First-principles data

crystal & symmetry & functional & remark & result \\
\hline
Mg3Cd5S7Se & #156 & MACE-MPA-0 (machine-learned potential) & - & cell volume V 409.3 Å³; number of formula units Z 1 \\
Y2MnCoO6 & P-6m2 & SevenNet-l3i5 (machine-learned potential) & not the ground state & unit cell volume (Z = 1) 128.0 Å³ \\
Rb5InC2O6F2 & Pm & HISS+SOC & - & unit-cell volume (Z = 1) 307.0 Å³; volume per atom 19.19 Å³ \\
Tl2Ag2TiTe4 & #132 & r2SCAN+rVV10 & - & unit cell volume 566.1 Å³; number of formula units Z 2; volume per atom 31.45 Å³ \\
PbGe2C & #160 & DFT (LDA) & - & cell volume V (hexagonal axes) 232.7 Å³; number of formula units Z 3; volume per atom 19.39 Å³ \\
wurtzite AlN & P63mc & PBE+D3 & - & volume of the unit cell (4 atoms) 41.65 Å³ \\
Ge3STe2 & #8 & optB88-vdW & - & unit-cell volume (Z = 2) 327.2 Å³ \\
Ti6Ga2Se & #225 & MACE-MPA-0 (machine-learned potential) & - & unit cell volume 646.0 Å³; number of atoms in the cell 36 \\
NaLaS2 & #166 & PET-OMAD-S (machine-learned potential) & - & unit-cell volume (hexagonal axes) 300.0 Å³; number of formula units Z 3 \\
RbKCl2 & Fm-3m & revPBE0 & - & volume of the unit cell 503.1 Å³; number of formula units Z 4 \\
In3AlN4 & #8 & DFT-PBEsol & - & unit-cell volume 230.3 Å³; number of formula units Z 2; volume per atom 14.39 Å³ \\
HfSSe & #10 & PET-OMAD-S+D3(BJ) (machine-learned potential) & - & volume of the conventional unit cell (Z = 2) 128.8 Å³ \\